Simulation summary

When electrons as charge carriers in BaCu$_{2}$SnSe$_{4}$ (space group Ama2) is calculated with r²SCAN with spin–orbit coupling (remark: The undoped crystal's own electrons and holes change the coefficient by 10 μV/K or more up to 10¹⁸ per cm³ at 900 K, and the second set's often at heavier doping and lower temperature too. Those values hang on the gap, and on giving electrons and holes the same relaxation time. r2SCAN usually makes a gap too narrow), the max. power factor/τ (Seebeck magnitude ≥ 100 μV/K, T = 300 K) is 2.6 ×10¹⁰ W/(m K² s).

We ran r²SCAN with spin–orbit coupling on holes in La$_{3}$BiO$_{4}$Se$_{3}$ (space group Amm2) and found that its max. power factor/τ (T = 300 K) is 26 ×10¹⁰ W/(m K² s), its max. power factor/τ (T = 600 K) is 58 ×10¹⁰ W/(m K² s) and its max. power factor/τ (T = 900 K) is 77 ×10¹⁰ W/(m K² s).

When holes in YCuOSe (space group P4/nmm) is calculated with HSE06 with spin–orbit coupling, the max. power factor/τ (T = 300 K) is 11 ×10¹⁰ W/(m K² s), the max. power factor/τ (T = 600 K) is 30 ×10¹⁰ W/(m K² s) and the max. power factor/τ (T = 900 K) is 48 ×10¹⁰ W/(m K² s).